PBEsol + spin-orbit coupling run on ZrSn2 intermetallic (space group Fddd) finished: energy of the highest-frequency phonon mode = 27 meV
r2SCAN run on CaMg2 (space group P63/mmc) finished: energy of the highest-frequency phonon mode = 35 meV
r2SCAN run on YMgPd (space group P-62m) finished: energy of the highest-frequency phonon mode = 35 meV
r2SCAN run on yttrium copper germanide (YCuGe) (space group P63/mmc) finished: energy of the highest-frequency phonon mode = 31 meV
r2SCAN run on V3AlC2 (space group P63/mmc) finished: energy of the highest-frequency phonon mode = 92 meV
r2SCAN run on RuB (space group P-6m2) finished: energy of the highest-frequency phonon mode = 89 meV
r2SCAN run on V2C (space group P-3m1) finished: energy of the highest-frequency phonon mode = 91 meV
r2SCAN run on sudburyite (PdSb) finished: energy of the highest-frequency phonon mode = 26 meV
r2SCAN run on BaAuGa intermetallic (space group P213) finished: energy of the highest-frequency phonon mode = 25 meV
r2SCAN run on La2Ni2Zn intermetallic (space group Immm) finished: energy of the highest-frequency phonon mode = 22 meV
PBEsol on HSE06 bands + spin-orbit coupling run on lithium tantalum niobium oxide (Li2TaNbO6) (space group R3), conduction electrons (remark: The mobility isn't shown to be converged with the carriers' mesh of wavevectors; The conductivity mass isn't shown to be converged with the carriers' mesh of wavevectors) finished: energy of the highest-frequency phonon mode = 109 meV
PBEsol + spin-orbit coupling run on shandite Rh3Tl2S2 finished: energy of the highest-frequency phonon mode = 50 meV